[HSE] rhombohedral TlTbS2 [R-3m, No. 166], electron transport: Seebeck coefficient at 600 K (doping 1e+18 per cm³) = -697 μV/K, Seebeck coefficient at 600 K (doping 1e+19 per cm³) = -499 μV/K, Seebeck coefficient at 600 K (doping 1e+20 per cm³) = -304 μV/K, Seebeck coefficient at 600 K (doping 1e+21 per cm³) = -141 μV/K
[r2SCAN+SOC] Y4N2Te2S [C2/m], electrons (remark: The undoped crystal's own electrons and holes change the coefficient by 10 μV/K or more up to 10¹⁸ per cm³ at 900 K, and the second set's often at heavier doping and lower temperature too. Those values hang on the gap, and on giving electrons and holes the same relaxation time. r2SCAN usually makes a gap too narrow. HSE06 gives these bands a gap of 1.51 eV): Seebeck coefficient at 600 K (doping 1e+18 per cm³) = -635 μV/K, Seebeck coefficient at 600 K (doping 1e+19 per cm³) = -437 μV/K, Seebeck coefficient at 600 K (doping 1e+20 per cm³) = -242 μV/K, Seebeck coefficient at 600 K (doping 1e+21 per cm³) = -63 μV/K